Computed values

Calculations on La1 Mn1 Si2 [Cmcm, orthorhombic] with DFT (r2SCAN) yield a D(EF) of 0.38 per eV per atom. Calculations on amorphous 73.9SnO₂·8.7In₂O₃·17.4ZnO with r2SCAN+rVV10 (remark: a learned potential made the glass) yield a harmonic vibrational heat capacity per unit mass at 100 K of 0.163 J g⁻¹ K⁻¹, a harmonic vibrational heat capacity per unit mass at 150 K of 0.242 J g⁻¹ K⁻¹, a harmonic vibrational heat capacity per unit mass at 200 K of 0.303 J g⁻¹ K⁻¹, a harmonic vibrational heat capacity per unit mass at 250 K of 0.349 J g⁻¹ K⁻¹, a harmonic vibrational heat capacity per unit mass at 300 K of 0.382 J g⁻¹ K⁻¹ and a harmonic vibrational heat capacity per unit mass at 400 K of 0.424 J g⁻¹ K⁻¹. With DFT (r2SCAN), we obtain for Co2 Cu1 Ni3 [P3̄m1, trigonal] a mean atomic volume of 10.8 Å³/atom. Calculations on As3 Ni2 [R3̄c, rhombohedral] with DFT (r2SCAN) yield a nickel electric field gradient (Vzz) of -0.66 ×10²¹ V/m², an asymmetry parameter of the electric field gradient at Ni of 0.00, a magnitude of CQ(Ni) of 2.59 MHz, a position of the highest-frequency peak in the nickel NQR spectrum of 1.30 MHz, an arsenic electric field gradient (Vzz) of 12.3 ×10²¹ V/m² and an asymmetry parameter of the electric field gradient at As of 0.48. Calculations on B2 Ba1 O6 Pb2 [P3̄, trigonal] with r2SCAN+rVV10 yield an area-normalized exfoliation energy of 13.4 meV Å⁻², an exfoliation energy per atom of 28 meV/atom, an exfoliation energy relative to a lower-energy bulk stacking of 14.5 meV Å⁻² and a monolayer ionization energy of 5.26 eV. Calculations on amorphous 54.6TiO₂·36.1HfO₂·9.3Al₂O₃ with r2SCAN+rVV10 (remark: a learned potential made the glass) yield an average BEC of Al of 3.17 e, an average BEC of Hf of 5.26 e, an average BEC of O of -2.45 e and an average BEC of Ti of 4.86 e. Calculations on LiBaLaS3 [Pnma] with DFT (r2SCAN) yield an electron effective mass along b of 0.61 m_e, an a-axis electron effective mass of 0.85 m_e and an electron effective mass along the c axis of 1.1 m_e. With HSE06+SOC, we obtain for electrons in AgInTe2 [Pna21] a maximum PF/τ at 900 K with a Seebeck coefficient of at least 100 μV/K in magnitude of 5.4 ×10¹⁰ W/(m K² s). With DFT (r2SCAN), we obtain for Ir1 O7 P2 [P1̄, triclinic] (temp. 300 K) a 50% thermal conductivity accumulation frequency of 57 1/cm and a 90% thermal conductivity accumulation frequency of 160 1/cm. With DFT (r2SCAN), we obtain for Ba2 F2 O9 Ti4 [C2/m, monoclinic] a one-dimensional rms displacement of Ba atoms at 298 K of 0.083 Å, a one-dimensional rms displacement of Ti atoms at 298 K of 0.069 Å, a one-dimensional rms displacement of O atoms at 298 K of 0.080 Å and a one-dimensional rms displacement of F atoms at 298 K of 0.092 Å. With r2SCAN+rVV10, we obtain for Ag2 Se2 Sr1 [P3̄m1, trigonal] an rms vibrational amplitude of silver in the c direction at 298 K of 0.145 Å, an Ag RMS displacement ⊥ c at 298 K of 0.154 Å, an rms vibrational amplitude of strontium in the c direction at 298 K of 0.110 Å, a Sr RMS displacement ⊥ c at 298 K of 0.105 Å, an rms vibrational amplitude of selenium in the c direction at 298 K of 0.106 Å and a Se RMS displacement ⊥ c at 298 K of 0.108 Å. With DFT (r2SCAN), we obtain for Bi1 Rh1 Sc1 [F4̄3m, cubic] a total DOS at the Fermi energy calculated with SOC of 0.80 per eV per atom. With HSE12s, we obtain for Mo3Ag [P2/m] (remark: without LO-TO splitting) a highest-frequency Γ mode without LO–TO splitting of 248 1/cm. With hybrid DFT (HSE06), we obtain for a N interstitial defect (Nᵢ) in amorphous Al₂₈.₅₇Mg₁₄.₂₉O₅₇.₁₄ (site-to-site average) (remark: this method missed its lab check; a learned potential made the glass) a vertical charge transition level above the VBM, charge +1 to 0 of 4.50 eV, a vertical trap depth below the conduction band edge for q = +1 → 0 of 0.64 eV, a vertical charge transition level above the VBM, charge 0 to +1 of 0.01 eV, a vertical trap depth below the conduction band edge for q = 0 → +1 of 5.14 eV, a vertical charge transition level above the VBM, charge -1 to 0 of 0.39 eV and a vertical trap depth below the conduction band edge for q = -1 → 0 of 4.82 eV. With DFT (r2SCAN), we obtain for Hf2CrAl3 [R-3m] a total DOS at the Fermi energy calculated with SOC of 0.59 per eV per atom and an E_coh with spin-orbit coupling of 4.80 eV atom⁻¹. Calculations on ordered Hf₀.₂Ti₀.₈Ni₃ [P4/m, tetragonal] with DFT (r2SCAN) yield a magnetic moment of 0.00 μB/atom. With PET-MAD-S 1.6 (machine-learned potential), we obtain for As4 Ga4 Hg1 Se1 [R3m, rhombohedral] a modulus of rigidity (Hill average) of 34.42 GPa, an E_Hill of 86.65 GPa, a C11 of 108.4 GPa, a C12 of 34.21 GPa, a C13 of 30.49 GPa and a C33 of 132.5 GPa. With r2SCAN+rVV10, we obtain for Pb3SSe2 [C2/c] (remark: doubtful) a mh* (harmonic average over directions) of 0.130 m_e. With DFT (r2SCAN), we obtain for aravaipaite (Pb₃AlF₉·H₂O) [P1̄, triclinic] a conduction-band effective mass of 1.50 m_e. With r2SCAN+U, we obtain for Mn2 O7 Si2 [Cmcm, orthorhombic] a NN Si–O separation of 1.57 Å and a NN Mn–O separation of 1.83 Å. With DFT (r2SCAN), we obtain for Au1 Si4 Ti4 [C2/m, monoclinic] a Ti 3d orbital occupancy per atom of 3.1, an occupied Ti 3d band center relative to the Fermi level of -1.79 eV, an Au 5d orbital occupancy per atom of 9.5, an occupied Au 5d band center relative to the Fermi level of -6.25 eV, a Si 3p orbital occupancy per atom of 3.1 and an occupied Si 3p band center relative to the Fermi level of -4.02 eV. Calculations on Cu4 Ga3 Mg1 Sr2 [P4̄m2, tetragonal] with DFT (r2SCAN) yield a D(EF) of 0.53 per eV per atom. Calculations on amorphous Ge₄₀Si₆Sb₁₄Se₂₀.₄S₁₉.₆ with a learned potential yield a dens. of 4.286 g/cm3, an atom density of 36.78 atoms/nm³ and a mean coordination number of 3.112. With r2SCAN+rVV10 with HSE06 band edges, we obtain for the cubic MgAl₂O₄(100)/cubic CoCr₂O₄(100) interface a hole barrier from MgAl₂O₄ into CoCr₂O₄ of -1.84 eV and an electron barrier from CoCr₂O₄ into MgAl₂O₄ of 1.57 eV.